DFT results

gamma-SnF₂ in P4₁2₁2
functional: r²SCAN
E_hull: 8 meV atom⁻¹
crystal binding energy relative to isolated atoms: 4.07 eV/atom
density ρ: 4.74 g/cm^3
SOC-corrected formation energy: -2.387 eV/atom
experiment: SnF2 (C2/c): cohesive energy = 3.81 eV per atom (heats of formation), density = 4.85 g/cm³ (293 K); SnF2 (monoclinic, C2/c): formation enthalpy = -649 kJ/mol

Ga₄PAs₃ in Amm2
functional: PBEsol
enthalpy of formation: -0.33 eV/atom

YWN3 in P21/m, at 300 K
functional: r²SCAN
κ_lat (a axis): 6.0 W/m·K
lattice thermal conductivity κl in the b direction: 14 W/m·K
c-axis phonon thermal conductivity kph: 7.5 W/m·K

AlAcI in P-3m1
functional: r²SCAN+rVV10
calculated energy gap: 0.00 eV

IrAg₂Cl₆ in R-3
functional: r²SCAN+D3(BJ)
elastic stiffness coefficient c33: 24.63 GPa
elastic stiffness coefficient c44: 8.06 GPa
Hill-averaged Poisson ratio: 0.325

Cu₂TeSe₃ in Cc
functional: r²SCAN
electron effective mass for density of states calculations: 0.88 mₑ
electron effective density of states (Nc) at 300 K: 2.1e+19 per cm³
ΔE to next CB: 0.34 eV
mh*: 1.1 mₑ
hole DOS effective mass: 2.5 mₑ
effective density of states in the valence band at 300 K: 9.8e+19 per cm³

NdSF in P4/nmm, at 600 K
functional: r²SCAN
3rd-order/2nd-order force ratio in percent for thermal displacements with classical statistics: 21
percent of heat-carrying phonon scattering due to four-phonon processes: 9
percent of lattice heat conduction due to interband phonon tunneling: 8

Fe₅MnGe₃ in P-31m
functional: r²SCAN
electron occupation of the 4p subshell per germanium atom: 3.2
mean energy of the filled germanium 4p states measured from the Fermi level: -4.52 eV

Fm-3m BaO (100) grown on Ibam SiS₂ (010)
functional: r²SCAN+rVV10 with HSE06 band edges
barrier height for holes going from the film to the substrate: 2.63 eV
barrier height for electrons going from the substrate to the film: 1.98 eV

ZrHf₃O₈ in P-1, holes
functional: r²SCAN+SOC
maximum power factor divided by relaxation time at 300 K: 15 ×10¹⁰ W/(m K² s)
maximum power factor divided by relaxation time at 600 K: 30 ×10¹⁰ W/(m K² s)
maximum power factor divided by relaxation time at 900 K: 40 ×10¹⁰ W/(m K² s)

ZnNi₃La₂Si₄ in C222, point defect Mn_Ni (5-fold site), 1 in 9
functional: PBEsol
electronic DOS in a window of about ±0.4 eV centered on the Fermi energy: 0.493 states/eV per atom
DOS spin polarization near EF: -9.54 %
net spin magnetisation per cell: 2.567 μB
maximum atom-resolved spin moment: 2.376 μB

InIr2O6 in P21/m, (111) surface
functional: r²SCAN
surface energy γ: 1.29 J/m2

AgMnY₂C in P4/mmm
functional: r²SCAN
logarithmic derivative of the magnetic moment with respect to volume: 0.73
bulk modulus (K): 92.1 GPa

WC-type VN
functional: r²SCAN
magnetization M: 0.00 Bohr magnetons per atom

AlCrUO6 in P-31c
functional: r²SCAN+U
μ_Cr: 2.37 μB
μ_U: 0.16 μB

YRh2Zn in P4/mmm
functional: r²SCAN
Rh–Zn nearest-neighbor distance: 2.78 Å
Y–Rh nearest-neighbor distance: 2.78 Å

MgAgBO₃ in P-1
functional: PBEsol
enthalpy of formation: -1.96 eV/atom

Ti₂Hf₄ScN₈ in C2/m
functional: r²SCAN
magnetization M: 0.00 Bohr magnetons per atom

Ca2Al2O5 in Ima2, interstitial O
functional: r²SCAN with HSE06 band edges
remark: further charges may be stable
(0/−) charge transition level above the VBM: 1.47 eV
(0/−) charge transition level below the CBM: 3.83 eV
(−/2−) charge transition level above the VBM: 1.51 eV
(−/2−) charge transition level below the CBM: 3.79 eV

BiCaNaF₆ in P3, wavelength: 355, thickness: 2000, diameter: 80, bias: 5, gap: HSE06, bands: semilocal, hole mobility: 0.5
functional: AMSET (on r²SCAN's bands)
remark: with an input set by hand
photodiode electron mobility μn: 4.2 cm2/V·s

HfLaAs₂ in R-3m
functional: MACE-MPA-0 (machine-learned potential)
elastic stiffness coefficient c44: 76.67 GPa
Hill-averaged Poisson ratio: 0.242
longitudinal wave velocity of the polycrystalline aggregate: 4.497 km/s
aggregate shear-wave velocity VS: 2.625 km/s
θD^el: 300.8 K

melilite-type Be₂Pr₂GeO₇ (201) surface, terminated by 2 O, with O beneath
functional: r²SCAN
remark: 4f levels left out
energy of filled surface states above the top of the valence band: 0.37 eV
unoccupied surface-state position below the conduction band edge: 0.50 eV
scalar surface stress ½ Tr f (positive if tensile): 1.4 N/m

YPSe₄ in P-1
functional: r²SCAN and r²SCAN+rVV10
ε(0): 8.9

BiCoTi in F-43m
functional: r²SCAN
r2SCAN Eg w/o SOC: 1.01 eV